Computed values

Crystal  Space group  System  Theory  Remark  Result  measured
ScMoO2  R-3m  -  GGA-PBEsol  -  mean atomic volume 12 A^3/atom  -
AlHfO glass (atomic ratio Al:Hf:O = 25:12.5:62.5)  -  Ca<sub>i</sub> defect, site average  HSE  this method failed its lab check; a learned potential made the glass; only 2 of 6 sites gave a value  U_eff (q = +1) -0.08 eV  -
(3 1 1)-oriented half-Heusler SnAuY surface  -  a half-occupied layer of Au termination above Sn and, on the other side, a half-occupied layer of Au termination above Y  r²SCAN  -  mean specific surface energy 1.42 J m-2; directionally averaged mean tensile surface stress f 0.4 N/m  -
Zn<sub>5</sub>Ni<sub>4</sub>Co  P4/mmm, no. 123  -  r²SCAN  -  mean atomic volume 12 A^3/atom  -
CSe<sub>2</sub>  P4<sub>2</sub>/mnm, no. 136  external pressure of 1 GPa  PET-MAD-S 1.6+D3(BJ) (machine-learned potential)  doubtful: it relaxed to a cell whose proportions differ from the given one's by over 8%  mean atomic volume 27 A^3/atom  -
C<sub>6</sub>H<sub>4</sub>N<sub>3</sub>NaO<sub>3</sub>S  P2<sub>1</sub>/c, no. 14  -  r²SCAN+rVV10 shifted to the HSE06 gap  -  photon energy hν at the 1 per micron onset of direct absorption 4.42 eV; calculated absorption threshold measured from the band-gap energy 0.07 eV; photon energy hν at the 10 per micron onset of direct absorption 4.49 eV; direct optical absorption coefficient α at λ = 589 nm 0.00 per μm; photovoltaic efficiency limit of a 0.5 μm film from direct optical transitions 0.0 %  -
PdO<sub>2</sub>  R-3m, no. 166  at T = 600 K  r²SCAN+rVV10  -  v<sub>median</sub> of heat carriers along the axis of smallest κ 1.2 km s⁻¹; median relaxation time τ of the heat carriers in the most thermally resistive direction 21 ps  -
NaCuPtO4  Imma  -  HSE  -  calculated energy band gap 2.0 eV  -
Zr3NbO  Pm-3m  -  r²SCAN  -  Bader partial charge averaged over Zr sites 0.93 e; Bader partial charge averaged over Nb sites -1.24 e; Bader partial charge averaged over O sites -1.55 e  -
MnV<sub>3</sub>Hf<sub>2</sub>  R-3m, no. 166  -  r²SCAN + spin-orbit coupling  -  orbital moment per Hf atom (M ∥ c) -0.001 μB; orbital moment per V atom (M ∥ c) -0.027 μB; orbital contribution to the Mn magnetic moment with spins oriented along the a axis -0.003 μB  -
Ba2ZnWO6  Fm-3m  -  HSE  -  electronic dielectric constant 4.33; RI 2.08; refractive index anisotropy (Δn) 0.000; below-gap reflectance 0.123; electronic contribution to the polarizability 16.9 Å³ per formula unit  -
HgZnF6  P-1  -  r²SCAN  -  Bader partial charge averaged over Hg sites 1.84 e; Bader partial charge averaged over Zn sites 1.65 e; Bader partial charge averaged over F sites -0.58 e  -
Hf<sub>2</sub>MgO<sub>5</sub>  Cmcm, no. 63  small electron polaron  r²SCAN  -  E<sub>ST</sub> 0.32 eV; energy level below the conduction band minimum 1.22 eV; structural distortion energy ΔE<sub>dist</sub> 0.90 eV  -
SrCaZnBi2  Cmc21  -  r²SCAN + spin-orbit coupling  The undoped crystal's own electrons and holes change the coefficient by 10 μV/K or more up to 10¹⁹ per cm³ at 300 K, up to 10²⁰ at 600 K and up to 10²⁰ at 900 K, and the second set's often at heavier doping and lower temperature too. Those values, of which some even have their sign reversed, hang on the overlap, and on giving electrons and holes the same relaxation time. r2SCAN can close a real gap. HSE06 gives these bands no gap  undoped electrical conductivity over relaxation time at 300 K 4.7 ×10¹⁸ per Ω m s; undoped electrical conductivity over relaxation time at 600 K 6.3 ×10¹⁸ per Ω m s; undoped electrical conductivity over relaxation time at 900 K 8.5 ×10¹⁸ per Ω m s  -
ZnCdMgTeO<sub>6</sub>  Pna2<sub>1</sub>, no. 33  -  r²SCAN+rVV10  -  bulk modulus B 143 GPa  -
SnIn<sub>2</sub>O<sub>5</sub>  Pnma, no. 62  -  r²SCAN  -  high-frequency edge of the phonon DOS 953 1/cm; phonon band center 334 1/cm; equivalent Debye temperature for the first phonon frequency moment 640 K; maximum phonon gap width Δω<sub>max</sub> 158 1/cm; zero-point energy 62.1 meV/atom; constant-volume specific heat capacity at 298 K 0.366 kJ/(kg K)  -
InAc<sub>2</sub>Rb<sub>3</sub>O<sub>6</sub>  C2/m, no. 12  -  r²SCAN  -  calculated direct gap E<sub>g</sub>,dir with spin-orbit coupling included 2.59 eV  -
IrRhP  F-43m, no. 216  -  r²SCAN  -  ε″ (interband, 3 eV) 13; ε″ (interband, 5 eV) 7.2  -
Cu<sub>2</sub>TiP<sub>2</sub>  P-3m1, no. 164  -  r²SCAN  -  a-axis plasma energy 2.1 eV; ω<sub>p</sub> (E ∥ c) 3.0 eV  -
(1 1 0)-oriented Al<sub>16</sub>Pd<sub>7</sub>Sc<sub>6</sub> surface  Fm-3m, no. 225  a half-occupied layer of Al termination above Sc<sub>2</sub>Pd<sub>3</sub>Al<sub>8</sub>  r²SCAN  -  electron work function 4.3 eV  -
Nb<sub>3</sub>NpCs<sub>2</sub>O<sub>12</sub>  R-3m, no. 166  -  r²SCAN  -  E(VB) − E(VB−1) 0.01 eV  -
CuSrSbOSe<sub>2</sub>  P2<sub>1</sub>/m, no. 11  F<sub>O</sub> defect  r²SCAN with HSE06 band edges  -  trap level E<sub>t</sub> − E<sub>v</sub> (+1/0) 1.16 eV; trap depth E<sub>c</sub> − E<sub>t</sub> (+1/0) 0.70 eV; trap level E<sub>t</sub> − E<sub>v</sub> (0/−1) 1.49 eV; trap depth E<sub>c</sub> − E<sub>t</sub> (0/−1) 0.37 eV  -
K4(H6TeO6)(P4O12)·2H2O  C2/c  -  r²SCAN  -  energy above hull (E<sub>hull</sub>) 28 meV/atom; cohesive energy 4.31 eV per atom; crystal density 2.62 g/cm^3; spin-orbit-corrected formation energy per atom -1.760 eV per atom  -
(3 1 1)-oriented Tl<sub>3</sub>Ca surface  Pm-3m, no. 221  8.6 Å slab  mBEEF  -  calculated energy band gap 0.0 eV  bulk Tl3Ca (Pm-3m): band gap 0 eV (a metal, no gap)
luzonite-type GaIn<sub>3</sub>As<sub>4</sub>  P-43m, no. 215  V<sub>Ga</sub> defect  r²SCAN+rVV10 with HSE06 band edges  further charges may be stable  trap level E<sub>t</sub> − E<sub>v</sub> (+1/−3) 0.53 eV; trap depth E<sub>c</sub> − E<sub>t</sub> (+1/−3) 0.05 eV  -
YbClF  P4/nmm, no. 129  -  r²SCAN  -  average on-site harmonic force constant for ytterbium 103 N/m; average on-site harmonic force constant for chlorine 66 N/m; average on-site harmonic force constant for fluorine 91 N/m  -
Sr2BiRhO6  C2/m  -  r²SCAN  -  elastic stiffness constant C<sub>46</sub> -8.9 GPa  -
Ta3Fe2Si  C2/m  -  r²SCAN  the magnetic order is undecided  magnetic moment per atom 0.1 Bohr magnetons per atom  -
Ag3In2(AsO4)3  C2/c  -  r²SCAN shifted to the HSE06 gap  -  calculated absorption threshold measured from the band-gap energy 0.81 eV; photon energy hν at the 10 per micron onset of direct absorption 4.86 eV; direct optical absorption coefficient α at λ = 589 nm 0.20 per μm; photovoltaic efficiency limit of a 0.5 μm film from direct optical transitions 9.5 %  -
CaMnAl2O6  P212121  -  r²SCAN+U  the magnetic order is undecided  magnetic moment per atom 0.0 Bohr magnetons per atom  -
GaPd<sub>5</sub>Mg<sub>2</sub>Si<sub>2</sub>  P4/mbm, no. 127  -  r²SCAN  -  bare conduction-electron plasma energy E<sub>p</sub> 4.02 eV; lowest bare plasma energy over all polarisations 3.33 eV; lowest plasmon energy 12.63 eV; −ε<sub>1</sub>/ε<sub>2</sub> at 633 nm 0.35; solar-weighted absorptance of an optically thick sample 35 %; visible light transmittance of a 10 nm film 31 %  -
Na2B8O13  P21/c  -  HSEsol  -  calculated direct band gap 7.22 eV  -